DFT results

## Ba3SnO [Imma]
r2SCAN+rVV10 results
11 component of the elastic stiffness tensor in Voigt notation: 81.2 GPa
12 component of the elastic stiffness tensor in Voigt notation: 23.9 GPa
13 component of the elastic stiffness tensor in Voigt notation: 22.5 GPa
22 component of the elastic stiffness tensor in Voigt notation: 77.3 GPa
23 component of the elastic stiffness tensor in Voigt notation: 25.9 GPa
33 component of the elastic stiffness tensor in Voigt notation: 77.5 GPa

## Ba3 O5 Sc2 Te1 [P4/mmm, #123], temperature: 600 K
r²SCAN results
100 × F_cubic/F_harmonic at classical thermal displacements: 21
percent of heat-carrying phonon scattering due to four-phonon processes: 18
wave-like tunneling share of κ_L in percent: 16

## intermetallic TiV5Fe6 [Cmmm, #65]
r²SCAN results
atomic volume: 12.8 Å^3/atom

## intermetallic Mn4Ni15Al [P4/mmm, #123]
r²SCAN results
saturation magnetization: 1.20 T
spin polarization ratio at the Fermi level: -35 %

## Na3Tl3CaCl8 [R-3m]
r2SCAN+rVV10 results
nearest-neighbour Ca–Cl distance: 2.73 angstrom
nearest-neighbour Na–Cl distance: 2.80 angstrom
nearest-neighbour Tl–Cl distance: 3.17 angstrom

## Al2 Li1 N4 P1 [Pmn21, #31]
r2SCAN+rVV10 results
mass density: 3.12 g/cm^3
cohesive energy (E_coh): 5.35 eV per atom

## MnPtSbO6 [C2/c]
r2SCAN+U results
lattice vibrational free energy at 50 K: 73 meV/atom
lattice vibrational free energy at 100 K: 72 meV/atom
lattice vibrational free energy at 200 K: 64 meV/atom
lattice vibrational free energy at 298 K: 50 meV/atom
lattice vibrational free energy at 600 K: -27 meV/atom
lattice vibrational free energy at 1000 K: -185 meV/atom

## intermetallic TiRuIrGa [F-43m, #216], holes
HSE06 + SOC results
Seebeck coefficient α for a doping density of 1e+18/cm³ at 900 K: 150 μV K⁻¹
Seebeck coefficient α for a doping density of 1e+19/cm³ at 900 K: 239 μV K⁻¹
Seebeck coefficient α for a doping density of 1e+20/cm³ at 900 K: 174 μV K⁻¹